Simulation summary

According to r2SCAN+rVV10 with HSE06 band edges, a rhombohedral La4Ti3O12(01-12)/chalcopyrite CaGeN2(101) heterostructure has a valence-band edge of the film above that of the substrate of -1.48 eV and a conduction-band edge of the film above that of the substrate of -0.99 eV.
At the r2SCAN+rVV10 with HSE06 band edges level, I-42d ZnSnAs2(110) on P31c Ge3N4(10-10) shows a valence-band edge of the film above that of the substrate of 1.20 eV and a conduction-band edge of the film above that of the substrate of -1.98 eV.